Computed values

Crystal; Space group; Method; Remark; Total magnetic moment per formula unit [μB]
NbO₃Ti₂; #123; r2SCAN meta-GGA; -; 0.27
Co₃Cu₂Ni; #6; BLYP; another spin order may be lower; 5.55
BiCuO₈W₂; #2; r2SCAN meta-GGA; -; 0.00
AuLiO₂; #131; r2SCAN meta-GGA; -; 0.00